First-principles data

According to r2SCAN+rVV10, B2 Be1 C2 (space group Pmmn, orthorhombic) has a volume of the conventional unit cell (20 atoms) of 154.8 Å³ and a volume per atom of 7.740 Å³.

According to PET-OMAD-S (machine-learned potential), C5 Si3 (space group Cm, monoclinic) has a volume of the conventional unit cell of 146.6 Å³ and a number of atoms in the cell of 16.

At the DFT-r2SCAN level, Ca2ScNbO6 (space group P21/c) shows a volume of the conventional unit cell (20 atoms) of 243.6 Å³.

According to DFT-PBE, omeiite (OsAs2) has a volume of the conventional unit cell of 104.7 Å³ and a number of atoms in the cell of 6.

At the DFT-PBEsol level, barium bismuth tantalum oxide (Ba2BiTaO6) (space group C2/m, monoclinic) shows a volume of the conventional unit cell (Z = 2) of 310.4 Å³ and a volume per atom of 15.52 Å³.

According to DFT-PBEsol, cubic PbTiO3 has a volume of the conventional unit cell of 60.09 Å³ and a number of atoms in the cell of 5.

At the r2SCAN+U+rVV10 level, molybdenum fluoride (MoF5) (space group C2/m, monoclinic) shows a volume of the conventional unit cell of 156.7 Å³ and a number of formula units Z of 2.

According to DFT-r2SCAN, C1 Hf1 Li4 O6 (space group C2, monoclinic) has a volume of the conventional unit cell (Z = 2) of 258.2 Å³.